Simulation summary

* Na3GaP2 in Ibam: HSE06 calculated minimum vertical gap between the valence and conduction bands 1.98 eV, calculated band gap including spin-orbit coupling 1.84 eV